## scheelite-type samarium arsenate, electrons
r2SCAN + SOC results
maximum S²σ/τ at 300 K: 22 ×10¹⁰ W/(m K² s)
maximum S²σ/τ at 600 K: 53 ×10¹⁰ W/(m K² s)
maximum S²σ/τ at 900 K: 74 ×10¹⁰ W/(m K² s)

## MgTiN2 (R-3m), holes
r2SCAN + SOC results
remark: The undoped crystal's own electrons and holes change the coefficient by 10 μV/K or more up to 10¹⁸ per cm³ at 600 K and up to 10¹⁹ at 900 K, and the second set's often at heavier doping and lower temperature too. Those values hang on the gap, and on giving electrons and holes the same relaxation time. r2SCAN usually makes a gap too narrow. HSE06 gives these bands a gap of 1.27 eV
maximum S²σ/τ at 300 K: 12 ×10¹⁰ W/(m K² s)
maximum S²σ/τ at 600 K: 39 ×10¹⁰ W/(m K² s)
maximum S²σ/τ at 900 K: 71 ×10¹⁰ W/(m K² s)

## AgIn2SbTe2 (Cmc21), electrons
r2SCAN + SOC results
remark: The undoped crystal's own electrons and holes change the coefficient by 10 μV/K or more up to 10¹⁸ per cm³ at 600 K and up to 10¹⁹ at 900 K, and the second set's often at heavier doping and lower temperature too. Those values hang on the gap, and on giving electrons and holes the same relaxation time. r2SCAN usually makes a gap too narrow. HSE06 gives these bands a gap of 0.35 eV
peak τ-scaled power factor σS²/τ at 300 K under the constraint abs(S) ≥ 100 μV K⁻¹: 1.1 ×10¹⁰ W/(m K² s)

## BaHBr (P4/nmm), holes
r2SCAN + SOC results
maximum S²σ/τ at 300 K: 5.6 ×10¹⁰ W/(m K² s)
maximum S²σ/τ at 600 K: 15 ×10¹⁰ W/(m K² s)
maximum S²σ/τ at 900 K: 26 ×10¹⁰ W/(m K² s)

## CdGa4Sb4Se (R3m), holes
r2SCAN + SOC results
remark: The undoped crystal's own electrons and holes change the coefficient by 10 μV/K or more up to 10¹⁸ per cm³ at 600 K and up to 10¹⁹ at 900 K, and the second set's often at heavier doping and lower temperature too. Those values, of which some even have their sign reversed, hang on the gap, and on giving electrons and holes the same relaxation time. r2SCAN usually makes a gap too narrow. HSE06 gives these bands a gap of 0.60 eV
peak τ-scaled power factor σS²/τ at 300 K under the constraint abs(S) ≥ 100 μV K⁻¹: 2.1 ×10¹⁰ W/(m K² s)
peak τ-scaled power factor σS²/τ at 600 K under the constraint abs(S) ≥ 100 μV K⁻¹: 4.7 ×10¹⁰ W/(m K² s)
peak τ-scaled power factor σS²/τ at 900 K under the constraint abs(S) ≥ 100 μV K⁻¹: 16 ×10¹⁰ W/(m K² s)

## AgScCr2O8 (I-4m2), holes
r2SCAN + SOC results
remark: The undoped crystal's own electrons and holes change the coefficient by 10 μV/K or more up to 10¹⁸ per cm³ at 600 K and up to 10¹⁹ at 900 K, and the second set's often at heavier doping and lower temperature too. Those values, of which some even have their sign reversed, hang on the gap, and on giving electrons and holes the same relaxation time. r2SCAN usually makes a gap too narrow. HSE06 gives these bands a gap of 1.73 eV
maximum S²σ/τ at 300 K: 5.3 ×10¹⁰ W/(m K² s)
maximum S²σ/τ at 600 K: 8.9 ×10¹⁰ W/(m K² s)
maximum S²σ/τ at 900 K: 8.9 ×10¹⁰ W/(m K² s)

## ordered InSe0.5S0.5 (R3m), holes
HSE06 + SOC results
maximum S²σ/τ at 300 K: 11 ×10¹⁰ W/(m K² s)
maximum S²σ/τ at 600 K: 26 ×10¹⁰ W/(m K² s)
maximum S²σ/τ at 900 K: 43 ×10¹⁰ W/(m K² s)

## ordered BeTe0.75Se0.25 (P-4m2), holes
r2SCAN + SOC results
peak τ-scaled power factor σS²/τ at 300 K under the constraint abs(S) ≥ 100 μV K⁻¹: 5.1 ×10¹⁰ W/(m K² s)

## Sr2Pb (Pnma), electrons
r2SCAN + SOC results
remark: The undoped crystal's own electrons and holes change the coefficient by 10 μV/K or more up to 10¹⁸ per cm³ at 600 K and up to 10¹⁹ at 900 K, and the second set's often at heavier doping and lower temperature too. Those values hang on the gap, and on giving electrons and holes the same relaxation time. r2SCAN usually makes a gap too narrow. HSE06 gives these bands a gap of 0.12 eV
peak τ-scaled power factor σS²/τ at 600 K under the constraint abs(S) ≥ 100 μV K⁻¹: 26 ×10¹⁰ W/(m K² s)

## Sr5Te4Se (I4/mmm), electrons
HSE06 + SOC results
maximum S²σ/τ at 300 K: 9.6 ×10¹⁰ W/(m K² s)
maximum S²σ/τ at 600 K: 26 ×10¹⁰ W/(m K² s)
maximum S²σ/τ at 900 K: 48 ×10¹⁰ W/(m K² s)

## C6H3CsN2O6 (P-1), electrons
r2SCAN + SOC results
maximum S²σ/τ at 300 K: 7.8 ×10¹⁰ W/(m K² s)
maximum S²σ/τ at 600 K: 7.5 ×10¹⁰ W/(m K² s)
maximum S²σ/τ at 900 K: 6.2 ×10¹⁰ W/(m K² s)

## Y2GeTaN5 (Cmc21), holes
HSE06 + SOC results
maximum S²σ/τ at 300 K: 5.3 ×10¹⁰ W/(m K² s)
maximum S²σ/τ at 600 K: 15 ×10¹⁰ W/(m K² s)
maximum S²σ/τ at 900 K: 24 ×10¹⁰ W/(m K² s)

## γ-barium pentafluoroaluminate (P21), holes
HSE06 + SOC results
remark: The holes are so heavy that they may hop rather than move in bands, which the calculation assumes
maximum S²σ/τ at 300 K: 7.3 ×10¹⁰ W/(m K² s)
maximum S²σ/τ at 600 K: 9.9 ×10¹⁰ W/(m K² s)
maximum S²σ/τ at 900 K: 12 ×10¹⁰ W/(m K² s)

## Ga5As3S3 (Pmm2), electrons
HSE06 + SOC results
peak τ-scaled power factor σS²/τ at 300 K under the constraint abs(S) ≥ 100 μV K⁻¹: 2.1 ×10¹⁰ W/(m K² s)
peak τ-scaled power factor σS²/τ at 600 K under the constraint abs(S) ≥ 100 μV K⁻¹: 10 ×10¹⁰ W/(m K² s)
peak τ-scaled power factor σS²/τ at 900 K under the constraint abs(S) ≥ 100 μV K⁻¹: 24 ×10¹⁰ W/(m K² s)

## MgZn2WN4 (I-42m), holes
HSE06 + SOC results
maximum S²σ/τ at 300 K: 21 ×10¹⁰ W/(m K² s)
maximum S²σ/τ at 600 K: 55 ×10¹⁰ W/(m K² s)
maximum S²σ/τ at 900 K: 78 ×10¹⁰ W/(m K² s)

## neodymium niobate (C2/c), electrons
DFT-HSE06 results
maximum S²σ/τ at 300 K: 15 ×10¹⁰ W/(m K² s)
maximum S²σ/τ at 600 K: 36 ×10¹⁰ W/(m K² s)
maximum S²σ/τ at 900 K: 47 ×10¹⁰ W/(m K² s)

## Al11O15N (P1), electrons
r2SCAN + SOC results
maximum S²σ/τ at 300 K: 2.6 ×10¹⁰ W/(m K² s)
maximum S²σ/τ at 600 K: 7.2 ×10¹⁰ W/(m K² s)
maximum S²σ/τ at 900 K: 13 ×10¹⁰ W/(m K² s)

## potassium gallium hydride (Pnma), holes
r2SCAN + SOC results
maximum S²σ/τ at 300 K: 17 ×10¹⁰ W/(m K² s)
maximum S²σ/τ at 600 K: 33 ×10¹⁰ W/(m K² s)
maximum S²σ/τ at 900 K: 39 ×10¹⁰ W/(m K² s)

## Ba(AsF6)F (P-1), electrons
HSE06 + SOC results
maximum S²σ/τ at 300 K: 3.8 ×10¹⁰ W/(m K² s)
maximum S²σ/τ at 600 K: 9.9 ×10¹⁰ W/(m K² s)
maximum S²σ/τ at 900 K: 15 ×10¹⁰ W/(m K² s)

## Ba4O3F2 (C2/m), holes
r2SCAN + SOC results
remark: The holes are so heavy that they may hop rather than move in bands, which the calculation assumes
maximum S²σ/τ at 300 K: 8.7 ×10¹⁰ W/(m K² s)
maximum S²σ/τ at 600 K: 11 ×10¹⁰ W/(m K² s)
maximum S²σ/τ at 900 K: 10 ×10¹⁰ W/(m K² s)

## Mg3SeS2 (Immm), holes
r2SCAN + SOC results
maximum S²σ/τ at 300 K: 13 ×10¹⁰ W/(m K² s)
maximum S²σ/τ at 600 K: 29 ×10¹⁰ W/(m K² s)
maximum S²σ/τ at 900 K: 55 ×10¹⁰ W/(m K² s)

## MgBeSi2As4 (I-4), holes
HSE06 + SOC results
maximum S²σ/τ at 300 K: 10 ×10¹⁰ W/(m K² s)
maximum S²σ/τ at 600 K: 37 ×10¹⁰ W/(m K² s)
maximum S²σ/τ at 900 K: 69 ×10¹⁰ W/(m K² s)

## ordered Cd0.8Zn0.2O (R3m), electrons
r2SCAN + SOC results
remark: The undoped crystal's own electrons and holes change the coefficient by 10 μV/K or more up to 10¹⁸ per cm³ at 300 K, up to 10¹⁹ at 600 K and up to 10¹⁹ at 900 K, and the second set's often at heavier doping and lower temperature too. Those values hang on the gap, and on giving electrons and holes the same relaxation time. r2SCAN usually makes a gap too narrow
maximum S²σ/τ at 300 K: 0.83 ×10¹⁰ W/(m K² s)
maximum S²σ/τ at 600 K: 2.8 ×10¹⁰ W/(m K² s)
maximum S²σ/τ at 900 K: 5.6 ×10¹⁰ W/(m K² s)

## zinc oxide, electrons
r2SCAN + SOC results
maximum S²σ/τ at 300 K: 1.8 ×10¹⁰ W/(m K² s)
maximum S²σ/τ at 600 K: 4.9 ×10¹⁰ W/(m K² s)
maximum S²σ/τ at 900 K: 8.9 ×10¹⁰ W/(m K² s)

## Ge3Te2Se (P-3m1), electrons
r2SCAN + SOC results
remark: The undoped crystal's own electrons and holes change the coefficient by 10 μV/K or more up to 10¹⁸ per cm³ at 300 K, up to 10¹⁹ at 600 K and up to 10²⁰ at 900 K, and the second set's often at heavier doping and lower temperature too. Those values, of which some even have their sign reversed, hang on the gap, and on giving electrons and holes the same relaxation time. r2SCAN usually makes a gap too narrow. HSE06 gives these bands a gap of 0.29 eV
peak τ-scaled power factor σS²/τ at 300 K under the constraint abs(S) ≥ 100 μV K⁻¹: 53 ×10¹⁰ W/(m K² s)

## CdInPSe (R3m), holes
r2SCAN + SOC results
remark: The undoped crystal's own electrons and holes change the coefficient by 10 μV/K or more up to 10¹⁸ per cm³ at 900 K, and the second set's often at heavier doping and lower temperature too. Those values hang on the gap, and on giving electrons and holes the same relaxation time. r2SCAN usually makes a gap too narrow. HSE06 gives these bands a gap of 1.29 eV
peak τ-scaled power factor σS²/τ at 300 K under the constraint abs(S) ≥ 100 μV K⁻¹: 8.5 ×10¹⁰ W/(m K² s)

## AgNbTeO6 (P-31c), electrons
HSE06 + SOC results
maximum S²σ/τ at 300 K: 8.3 ×10¹⁰ W/(m K² s)
maximum S²σ/τ at 600 K: 19 ×10¹⁰ W/(m K² s)
maximum S²σ/τ at 900 K: 28 ×10¹⁰ W/(m K² s)

## Zr2Ru3Sb2 (R3m), holes
HSE06 + SOC results
maximum S²σ/τ at 300 K: 7.6 ×10¹⁰ W/(m K² s)
maximum S²σ/τ at 600 K: 24 ×10¹⁰ W/(m K² s)
maximum S²σ/τ at 900 K: 43 ×10¹⁰ W/(m K² s)

## NaCuO (I4/mmm), electrons
r2SCAN + SOC results
maximum S²σ/τ at 300 K: 12 ×10¹⁰ W/(m K² s)
maximum S²σ/τ at 600 K: 30 ×10¹⁰ W/(m K² s)
maximum S²σ/τ at 900 K: 43 ×10¹⁰ W/(m K² s)

## Mg4ZnO5 (C2/m), electrons
HSE06 + SOC results
maximum S²σ/τ at 300 K: 2.4 ×10¹⁰ W/(m K² s)
maximum S²σ/τ at 600 K: 6.8 ×10¹⁰ W/(m K² s)
maximum S²σ/τ at 900 K: 12 ×10¹⁰ W/(m K² s)

## CdAsP (I212121), electrons
r2SCAN + SOC results
remark: The undoped crystal's own electrons and holes change the coefficient by 10 μV/K or more up to 10¹⁸ per cm³ at 900 K, and the second set's often at heavier doping and lower temperature too. Those values hang on the gap, and on giving electrons and holes the same relaxation time. r2SCAN usually makes a gap too narrow. HSE06 gives these bands a gap of 1.16 eV
maximum S²σ/τ at 300 K: 5.4 ×10¹⁰ W/(m K² s)
maximum S²σ/τ at 600 K: 17 ×10¹⁰ W/(m K² s)
maximum S²σ/τ at 900 K: 33 ×10¹⁰ W/(m K² s)

## orthorhombic yttrium cobaltite, holes
r2SCAN+U + SOC results
remark: The holes are so heavy that they may hop rather than move in bands, which the calculation assumes
maximum S²σ/τ at 300 K: 24 ×10¹⁰ W/(m K² s)
maximum S²σ/τ at 600 K: 25 ×10¹⁰ W/(m K² s)
maximum S²σ/τ at 900 K: 24 ×10¹⁰ W/(m K² s)